According to r²SCAN+rVV10, orthorhombic cesium manganese telluride (Cs₂Mn₃Te₄) (space group Ibam, No. 72) has a computed VBM–CBM gap of 2.01 eV.